[r2SCAN] BaSiF6 (space group R-3m): ε∞ (r2SCAN) = 2.17
[r2SCAN] CaF2 (space group Fm-3m): ε∞ (r2SCAN) = 2.18; vs experiment: electronic permittivity = 2.047 (fluorite, 80 K)